{"compound": "NiO₅Zn₄", "space_group": "P1", "method": "r²SCAN+U", "unit-cell volume (Z = 1) [Å³]": 117.9}
{"compound": "BiNa₁₁O₁₆Sn₄", "space_group": "P2", "method": "r²SCAN+rVV10", "cell volume (Z = 1) [Å³]": 388.2}
{"compound": "CsCl-type lanthanum phosphide", "method": "r2SCAN", "volume of the unit cell [Å³]": 48.50, "number of formula units Z": 1}
{"compound": "FeMn₄Pd₃", "space_group": "P4/mmm", "method": "HSE06", "conventional cell volume [Å³]": 123.0, "number of atoms in the cell": 8}
{"compound": "GaIn₄Sr₂Zn₃", "space_group": "P4̄m2", "method": "r2SCAN", "conventional cell volume (Z = 1) [Å³]": 240.0, "volume per atom [Å³]": 24.00}
{"compound": "Ti7Ge", "space_group": "Pm-3", "method": "r²SCAN+SOC", "volume of the unit cell (8 atoms) [Å³]": 133.5}
{"compound": "Nb4Ru2C", "space_group": "P4/mmm", "method": "r²SCAN+rVV10", "unit cell volume (7 atoms) [Å³]": 105.0}
{"compound": "Th3Os4Si4", "space_group": "Immm", "method": "r2SCAN", "unit cell volume [Å³]": 422.0, "number of atoms in the cell": 22, "volume per atom [Å³]": 19.18}
{"compound": "AgScZn₆", "space_group": "P4/mmm", "method": "SevenNet-0 (machine-learned potential)", "remark": "doubtful: it relaxed to a cell whose proportions differ from the given one's by over 8%", "volume of the unit cell [Å³]": 129.6, "number of formula units Z": 1}
{"compound": "Se₃TaTl", "space_group": "Pnma", "method": "HSE06+D3", "cell volume V (Z = 4) [Å³]": 486.4, "volume per atom [Å³]": 24.32}
{"compound": "Rh₃SnTa₁₂", "space_group": "Fm3̄", "method": "PET-OMat-S (machine-learned potential)", "cell volume V [Å³]": 1124, "number of atoms in the cell": 64}
{"compound": "InSbSe2Te", "space_group": "P3m1", "method": "rev-vdW-DF2", "unit cell volume [Å³]": 141.6, "number of atoms in the cell": 5, "volume per atom [Å³]": 28.33}
{"compound": "ordered In₀.₅Al₀.₅S", "space_group": "Ima2", "method": "LDA", "unit cell volume [Å³]": 356.6, "number of atoms in the cell": 16, "volume per atom [Å³]": 22.29}
{"compound": "I₂OTa", "space_group": "Pmma", "method": "r²SCAN+rVV10", "cell volume [Å³]": 859.5, "number of atoms in the cell": 32}
{"compound": "La3Ni6Ga2", "space_group": "Im-3m", "method": "r2SCAN", "unit cell volume (44 atoms) [Å³]": 748.9, "volume per atom [Å³]": 17.02}
{"compound": "ordered Hg₀.₂Zn₀.₈S₀.₆Se₀.₄", "space_group": "Imm2", "method": "optPBE-vdW", "unit cell volume [Å³]": 461.2, "number of atoms in the cell": 20}
{"compound": "TiNb2Al", "space_group": "P42/mmc", "method": "r2SCAN", "unit cell volume [Å³]": 137.2, "number of atoms in the cell": 8}
{"compound": "Cr₁₂FeRu₂", "space_group": "I4/m", "method": "r2SCAN", "remark": "doubtful", "conventional cell volume [Å³]": 350.8, "number of atoms in the cell": 30, "volume per atom [Å³]": 11.69}
{"compound": "Mn2Pd", "space_group": "Immm", "method": "r2SCAN", "unit-cell volume (Z = 2) [Å³]": 88.44}
{"compound": "RhAg2", "space_group": "I4/mmm", "method": "HSE06", "cell volume (6 atoms) [Å³]": 98.56}
{"compound": "Bi2CdTe4", "space_group": "R-3m", "method": "r²SCAN+rVV10", "unit cell volume (hexagonal axes, Z = 3) [Å³]": 690.5}
{"compound": "NbO₄Ti", "space_group": "Cmmm", "method": "PBEsol", "volume of the conventional unit cell [Å³]": 132.2, "number of formula units Z": 2}
{"compound": "PbSe₂Sn", "space_group": "Cm", "method": "r²SCAN+rVV10", "conventional cell volume [Å³]": 230.6, "number of atoms in the cell": 8}
{"compound": "MgS₅SeZn₅", "space_group": "P3m1", "method": "PBEsol", "cell volume [Å³]": 243.1, "number of atoms in the cell": 12}